Simulation summary

compound & symmetry & system & theory & remark & result \\
\hline
ZrO2 & Pca21 & Sn on Zr's site & r2SCAN with HSE06 band edges & further charges may be stable & (0/2-) thermodynamic transition level above the valence band edge 4.35 eV; (0/2-) thermodynamic transition level below the conduction band edge 1.15 eV \\
lithium scandium oxide (LiScO$_2$) & No. 141 & substitutional C impurity at the O site & HSE06 hybrid DFT & - & (0/1-) thermodynamic transition level above the valence band edge 3.22 eV; (0/1-) thermodynamic transition level below the conduction band edge 2.54 eV; (1-/2-) thermodynamic transition level above the valence band edge 3.79 eV; (1-/2-) thermodynamic transition level below the conduction band edge 1.96 eV \\
scandium carbodiimide (Sc$_2$(CN$_2$)$_3$) & No. 167 & substitutional S impurity at the N site & r2SCAN with HSE06 band edges & - & (1+/1-) thermodynamic transition level above the valence band edge 3.19 eV; (1+/1-) thermodynamic transition level below the conduction band edge 1.48 eV; (1-/2-) thermodynamic transition level above the valence band edge 4.21 eV; (1-/2-) thermodynamic transition level below the conduction band edge 0.46 eV; (2-/3-) thermodynamic transition level above the valence band edge 4.65 eV; (2-/3-) thermodynamic transition level below the conduction band edge 0.02 eV \\
wurtzite AlN & P63mc & O on N's site next to O on N's site & PBE0 & - & (2+/0) thermodynamic transition level above the valence band edge 4.64 eV; (0/2-) thermodynamic transition level above the valence band edge 5.84 eV \\
monoclinic Y2O3 & C2/m & Mg on Y's site, site 4i at 0.47 0 0.19 & HSE06 hybrid DFT & further charges may be stable & (1+/1-) thermodynamic transition level above the valence band edge 0.68 eV; (1+/1-) thermodynamic transition level below the conduction band edge 4.93 eV \\
Ca2VO4Cl & Pbcm & V on Ca's site, site 4d at 0.36 0.53 0.25 & r2SCAN with HSE06 band edges & - & (0/1-) thermodynamic transition level above the valence band edge 4.25 eV \\
SbO$_2$F & No. 9 & native O interstitial & HSE06 hybrid DFT & - & (2+/0) thermodynamic transition level above the valence band edge 1.74 eV; (2+/0) thermodynamic transition level below the conduction band edge 1.50 eV \\
SnBa$_2$ & No. 62 & Sn monovacancy & r2SCAN with HSE06 band edges & further charges may be stable & (2+/1+) thermodynamic transition level above the valence band edge 0.34 eV; (2+/1+) thermodynamic transition level below the conduction band edge 0.02 eV; (1+/0) thermodynamic transition level above the valence band edge 0.36 eV; (1+/0) thermodynamic transition level below the conduction band edge 0.01 eV \\
β-silver vanadium trioxide & No. 8 & Ag monovacancy, 2a position with (x, y, z) = (0.3, 0, 0.91) & HSE06 hybrid DFT & further charges may be stable & (0/1-) thermodynamic transition level above the valence band edge 0.47 eV; (0/1-) thermodynamic transition level below the conduction band edge 2.38 eV \\
CuBi$_2$KS$_4$ & No. 36 & K-on-Bi antisite, 4a position with (x, y, z) = (0, 0.38, 0.83) & r2SCAN with HSE06 band edges & further charges may be stable & (1-/2-) thermodynamic transition level above the valence band edge 0.34 eV; (1-/2-) thermodynamic transition level below the conduction band edge 1.16 eV \\
InAl2P3 & Cc & P on In's site & HSE06 hybrid DFT & further charges may be stable & (2+/1+) thermodynamic transition level above the valence band edge 1.12 eV; (2+/1+) thermodynamic transition level below the conduction band edge 1.20 eV; (1+/0) thermodynamic transition level above the valence band edge 1.35 eV; (1+/0) thermodynamic transition level below the conduction band edge 0.97 eV \\
InBiSe$_3$ & No. 160 & substitutional Sn impurity at the In site & r2SCAN+rVV10 with HSE06 band edges & - & (1+/0) thermodynamic transition level above the valence band edge 0.77 eV; (1+/0) thermodynamic transition level below the conduction band edge 0.45 eV; (0/1-) thermodynamic transition level above the valence band edge 0.81 eV; (0/1-) thermodynamic transition level below the conduction band edge 0.41 eV \\
ScTiSbO6 & P-31c & Sb vacancy & DD-RSH-CAM & - & (2-/3-) thermodynamic transition level above the valence band edge 3.09 eV; (2-/3-) thermodynamic transition level below the conduction band edge 2.69 eV; (3-/5-) thermodynamic transition level above the valence band edge 3.19 eV; (3-/5-) thermodynamic transition level below the conduction band edge 2.59 eV \\
double perovskite UMgSr$_2$O$_6$ & - & substitutional Nb impurity at the U site & HSE06 hybrid DFT & - & (1+/1-) thermodynamic transition level above the valence band edge 1.02 eV; (1+/1-) thermodynamic transition level below the conduction band edge 3.01 eV \\
CuGeAsS & No. 160 & substitutional F impurity at the S site & HSE06 hybrid DFT & - & (1+/0) thermodynamic transition level above the valence band edge 0.37 eV; (1+/0) thermodynamic transition level below the conduction band edge 0.02 eV \\
CaMg3SiN4 & I41/a & Al on Mg's site, site 16f at 0.03 0.09 0.56 & DD-RSH-CAM & - & (1+/0) thermodynamic transition level above the valence band edge 4.05 eV; (1+/0) thermodynamic transition level below the conduction band edge 0.30 eV; (0/1-) thermodynamic transition level above the valence band edge 4.22 eV; (0/1-) thermodynamic transition level below the conduction band edge 0.13 eV \\